Simulation summary

OsLaBa2O6 [C2/m, no. 12]
functional: r²SCAN
electron effective mass perpendicular to the bc plane: 0.63 m_0
electron effective mass me* along the c direction: 1.2 m_0
electron mass parallel to the b-axis: 1.2 m_0

C8H7FO3 [C2, no. 5]
functional: r2SCAN+rVV10
E_hull: 234 meV atom⁻¹
cohesive energy of the solid: 5.06 eV per atom
ρ: 1.57 g/cm3

cubic Ir(111) grown on cubic NbC(100)
functional: r2SCAN+rVV10
W_sep: 3.24 J/m²
shortest film–substrate distance: 2.10 Å
contact potential difference Φ(Ir) − Φ(NbC): 2.00 eV

YbPtGe [Pnma], (001) surface, 7.4 Å film
functional: PBEsol
E_surf: 1.52 J/m²